Simulation summary

* NiSi (nickel monosilicide) (space group Pmmn): r²SCAN+SOC density of electronic states g(E) within roughly 0.4 eV on either side of the Fermi level 0.260 states/eV per atom